r²SCAN+U predicts that CoAlTeO<sub>6</sub> in C2/c, monoclinic has a heat of formation of -1.72 eV/atom. MACE-MPA-0 (machine-learned potential) gives a neutral Ba vacancy in Ba2In7Al in P-4m2 (30-atom cell, from the pure elements) a formation enthalpy of 2.60 eV. r²SCAN+U gives GeMoO<sub>4</sub> in P2/c, monoclinic a modulus of elasticity in shear of 115 GPa and an elastic modulus of 299 GPa. r2SCAN meta-GGA predicts that CaRh<sub>4</sub>Sb<sub>2</sub> in P4<sub>2</sub>/mnm, tetragonal has a worst-axis ρ<sub>0λ</sub> of 30.4 ×10⁻¹⁶ Ω m². r²SCAN+rVV10 predicts that Ru(HF<sub>2</sub>)F<sub>3</sub> in C2/c, monoclinic has an effective hole mass along the crystallographic c axis of 2.7 m_e and a m<sub>h</sub>* (∥ b) of 20 m_e. r2SCAN meta-GGA predicts that Ca<sub>6</sub>Ag<sub>2</sub>Zn in Fmmm, orthorhombic has a principal EFG component V<sub>zz</sub> at the Ag site of 0.53 ×10²¹ V/m², an EFG asymmetry parameter η at the Ag site of 0.03, a principal EFG component V<sub>zz</sub> at the Zn site of -0.32 ×10²¹ V/m², an EFG asymmetry parameter η at the Zn site of 0.81, a magnitude of C<sub>Q</sub>(Zn) of 0.950 MHz and a highest Zn NQR frequency of 0.259 MHz. GGA-PBEsol gives Sn substituting for Si in Ti3SiN2 in P63/mmc (1 in 8) a substitution energy E<sub>sub</sub> of 0.92 eV. r²SCAN+rVV10 gives Ag<sub>3</sub>SeAt in P2<sub>1</sub>, monoclinic an energy above hull (E<sub>hull</sub>) of 21 meV per atom, a D<sub>calc</sub> of 8.09 g/cm³, a formation energy E<sub>f</sub> calculated with spin–orbit coupling (SOC) of -0.083 eV/atom and a N(E<sub>F</sub>) including spin-orbit coupling of 0.003 per eV per atom. r2SCAN meta-GGA gives Lu<sub>2</sub>PdSi<sub>3</sub> in Pmma, orthorhombic a D<sub>calc</sub> of 8.16 g/cm³, a ΔE vs. competing phases of -29 meV per atom, an E<sub>coh</sub> of 5.32 eV/atom and a DOS at the Fermi level of 0.33 per eV per atom. r2SCAN meta-GGA gives NaS<sub>2</sub> in I-42d, tetragonal an average Na vibrational frequency ω<sub>av</sub> of 136 cm⁻¹ and an average S vibrational frequency ω<sub>av</sub> of 217 cm⁻¹. HSE06 hybrid DFT gives Zn<sub>2</sub>PtAg in Pmmm, orthorhombic (remark: doubtful: it includes the strain energy of another functional's geometry) a heat of formation of -0.38 eV/atom. r2SCAN meta-GGA gives Ni2Ge3 in Pnma an occupation n_3d per Ni atom of 8.9, a centre of gravity of the occupied Ni 3d states with respect to the Fermi energy of -2.47 eV, an occupation n_4s per Ge atom of 1.5, a centre of gravity of the occupied Ge 4s states with respect to the Fermi energy of -8.57 eV, an occupation n_4p per Ge atom of 2.7 and a centre of gravity of the occupied Ge 4p states with respect to the Fermi energy of -3.82 eV. PBEsol+SOC gives UNiSn<sub>5</sub> in P4/mmm, tetragonal a magnetic moment per atom of 0.26 μB/atom. r²SCAN+rVV10 and r²SCAN predicts that ordered In<sub>0.25</sub>Ga<sub>0.75</sub>Se in P6<sub>3</sub>mc, hexagonal has an electron polaron coupling constant α of 0.263, a binding energy of the electron polaron of 7.6 meV, a polaron mass for electrons of 0.14 m_e, a hole Fröhlich parameter α<sub>h</sub> of 0.580, an E<sub>b</sub> (hole polaron) of 17 meV and a hole-polaron mass m<sub>pol</sub> of 0.39 m_e. r2SCAN meta-GGA gives Ir2PrGe2 in P4/nmm, no. 129 a L* (CIELAB colour) of 76, a CIE 1976 a* coordinate of -1, a CIELAB b* (+ yellow, − blue) of 8 and a chroma C* of 9. r²SCAN+rVV10 predicts that Na<sub>2</sub>PO<sub>3</sub> in C2/m, monoclinic has a heat of formation of -2.31 eV/atom.